Calculated properties

r2SCAN run on Cu5Au4Al intermetallic (P-1) finished: E_hull = 10 meV atom⁻¹, E_coh = 3.80 eV per atom, Fermi-level density of states = 0.29 per eV per atom, Sommerfeld parameter γ from the bare DOS at E_F = 6.8 mJ/(mol K²), ρ = 13.22 g cm⁻³, DFT+SOC formation energy = -0.137 eV per atom